First-principles data

Compound & Space group & Case & Method & Result \\
\hline
CrH3 & Pm-3m & - & PBEsol+DMFT & largest long-lived d-shell local moment in the paramagnetic state 1.752 μ_B; largest instantaneous d-shell magnetic moment 2.503 μ_B \\
MgCo$_{2}$AsP & Fmm2 & I4mm ordering & PBEsol+DMFT & largest long-lived d-shell local moment in the paramagnetic state 0.210 μ_B; largest instantaneous d-shell magnetic moment 1.356 μ_B; effective mass enhancement 1.371 \\
intermetallic Fe$_{2}$Pt$_{3}$Co$_{7}$ & C2/m & - & PBEsol+DMFT & largest long-lived d-shell local moment in the paramagnetic state 2.536 μ_B; largest instantaneous d-shell magnetic moment 2.789 μ_B \\
2H-MoSe$_{2}$ & - & - & PBEsol+DMFT & largest long-lived d-shell local moment in the paramagnetic state 0.000 μ_B; largest instantaneous d-shell magnetic moment 1.756 μ_B \\
intermetallic Mn$_{3}$Fe$_{2}$Co & Pm & - & PBEsol+DMFT & largest long-lived d-shell local moment in the paramagnetic state 1.616 μ_B; largest instantaneous d-shell magnetic moment 2.515 μ_B \\
intermetallic Y$_{3}$CoZn$_{2}$ & P4/mmm & - & PBEsol+DMFT & largest long-lived d-shell local moment in the paramagnetic state 0.499 μ_B; largest instantaneous d-shell magnetic moment 1.509 μ_B; effective mass enhancement 1.471 \\
1T-SnS$_{2}$ & - & Cu$_{\mathrm{Sn}}$, 1/9 substitution & PBEsol+DMFT & largest long-lived d-shell local moment in the paramagnetic state 0.032 μ_B; largest instantaneous d-shell magnetic moment 0.408 μ_B \\
vanadium oxide (VO) & R-3m & - & PBEsol+DMFT & largest long-lived d-shell local moment in the paramagnetic state 0.515 μ_B; largest instantaneous d-shell magnetic moment 1.787 μ_B; effective mass enhancement 1.870 \\
FeAl & Pm-3m & - & PBEsol+DMFT & largest long-lived d-shell local moment in the paramagnetic state 0.574 μ_B; largest instantaneous d-shell magnetic moment 1.724 μ_B; effective mass enhancement 1.698 \\
intermetallic MnSn$_{2}$ & I4/mcm & Ta$_{\mathrm{Mn}}$, 1/8 substitution & PBEsol+DMFT & largest long-lived d-shell local moment in the paramagnetic state 2.995 μ_B; largest instantaneous d-shell magnetic moment 3.275 μ_B \\
intermetallic CrCu$_{4}$ & I4/m & - & PBEsol+DMFT & largest long-lived d-shell local moment in the paramagnetic state 3.958 μ_B; largest instantaneous d-shell magnetic moment 4.098 μ_B \\
intermetallic Hf$_{2}$RhAl$_{3}$ & R-3m & - & PBEsol+DMFT & largest long-lived d-shell local moment in the paramagnetic state 0.050 μ_B; largest instantaneous d-shell magnetic moment 1.183 μ_B \\
intermetallic Fe$_{4}$Ir & I4/m & +2.4% biaxial strain parallel to (100), zero out-of-plane strain & PBEsol+DMFT & largest long-lived d-shell local moment in the paramagnetic state 2.161 μ_B; largest instantaneous d-shell magnetic moment 2.552 μ_B \\
TiFe3Al2 & P4/mmm & -3.6% biaxial strain in the (001) plane, other dimensions held & PBEsol+DMFT & largest long-lived d-shell local moment in the paramagnetic state 0.606 μ_B; largest instantaneous d-shell magnetic moment 1.710 μ_B; effective mass enhancement 1.544 \\
yttrium cobalt silicide (YCoSi) & P4/nmm & - & PBEsol+DMFT & largest long-lived d-shell local moment in the paramagnetic state 0.208 μ_B; largest instantaneous d-shell magnetic moment 1.395 μ_B; effective mass enhancement 1.147 \\
intermetallic CuCo$_{4}$NiGa$_{2}$ & R-3m & - & PBEsol+DMFT & largest long-lived d-shell local moment in the paramagnetic state 0.570 μ_B; largest instantaneous d-shell magnetic moment 1.492 μ_B; effective mass enhancement 1.956 \\
Ni7Ge & P-6m2 & - & PBEsol+DMFT & largest long-lived d-shell local moment in the paramagnetic state 0.300 μ_B; largest instantaneous d-shell magnetic moment 1.036 μ_B; effective mass enhancement 1.957 \\
intermetallic MnPt$_{7}$ & I4/mmm & - & PBEsol+DMFT & largest long-lived d-shell local moment in the paramagnetic state 4.153 μ_B; largest instantaneous d-shell magnetic moment 4.233 μ_B \\
intermetallic HfIrCoIn & Imm2 & - & PBEsol+DMFT & largest long-lived d-shell local moment in the paramagnetic state 0.825 μ_B; largest instantaneous d-shell magnetic moment 1.559 μ_B; effective mass enhancement 2.573 \\
Sr2FeTaO6 & P4/mmm & +1% biaxial strain in the (001) plane & PBEsol+DMFT & largest long-lived d-shell local moment in the paramagnetic state 4.621 μ_B; largest instantaneous d-shell magnetic moment 4.658 μ_B \\
intermetallic CrZn$_{12}$ & Im-3 & lattice parameters set to CrAl$_{12}$ values & PBEsol+DMFT & largest long-lived d-shell local moment in the paramagnetic state 2.958 μ_B; largest instantaneous d-shell magnetic moment 3.293 μ_B \\
Ni & Fm-3m & -1.5% uniaxial strain along [111] & PBEsol+DMFT & largest long-lived d-shell local moment in the paramagnetic state 0.313 μ_B; largest instantaneous d-shell magnetic moment 1.038 μ_B; effective mass enhancement 2.217 \\
ruthenium titanium oxide (RuTi$_{2}$O$_{6}$) & P312 & - & PBEsol+DMFT & largest long-lived d-shell local moment in the paramagnetic state 1.570 μ_B; largest instantaneous d-shell magnetic moment 2.008 μ_B \\
barium iridium copper oxide (Ba$_{2}$IrCuO$_{6}$) & I4/m & - & PBEsol+DMFT & largest long-lived d-shell local moment in the paramagnetic state 0.843 μ_B; largest instantaneous d-shell magnetic moment 0.960 μ_B \\
CrGeO$_{4}$ & P-42$_{1}$m & lattice parameters set to MoGeO$_{4}$ values & PBEsol+DMFT & largest long-lived d-shell local moment in the paramagnetic state 2.064 μ_B; largest instantaneous d-shell magnetic moment 2.421 μ_B \\
cesium strontium manganese bromide (Cs$_{2}$SrMnBr$_{6}$) & Fm-3m & - & PBEsol+DMFT & largest long-lived d-shell local moment in the paramagnetic state 4.876 μ_B; largest instantaneous d-shell magnetic moment 4.888 μ_B \\
intermetallic SrNi$_{2}$Al$_{9}$ & P6/mmm & - & PBEsol+DMFT & largest long-lived d-shell local moment in the paramagnetic state 0.039 μ_B; largest instantaneous d-shell magnetic moment 0.943 μ_B \\
yttrium rhodium telluride (YRhTe) & F-43m & - & PBEsol+DMFT & largest long-lived d-shell local moment in the paramagnetic state 0.000 μ_B; largest instantaneous d-shell magnetic moment 1.093 μ_B \\
tantalum niobium oxide (Ta$_{2}$NbO$_{6}$) & P4$_{2}$/mnm & neutral V$_{\mathrm{Nb}}$, 36-atom host supercell & PBEsol+DMFT & largest long-lived d-shell local moment in the paramagnetic state 0.308 μ_B; largest instantaneous d-shell magnetic moment 1.423 μ_B \\
mcbirneyite (Cu$_{3}$V$_{2}$O$_{8}$) & - & P$_{\mathrm{V}}$, 1/4 substitution & PBEsol+DMFT & largest long-lived d-shell local moment in the paramagnetic state 0.901 μ_B; largest instantaneous d-shell magnetic moment 0.969 μ_B \\
SrCu2O3 & Pmmn & -1% uniaxial strain along [001] & PBEsol+DMFT & largest long-lived d-shell local moment in the paramagnetic state 0.792 μ_B; largest instantaneous d-shell magnetic moment 0.919 μ_B \\
intermetallic MnCoAl & I4mm & - & PBEsol+DMFT & largest long-lived d-shell local moment in the paramagnetic state 2.307 μ_B; largest instantaneous d-shell magnetic moment 2.843 μ_B \\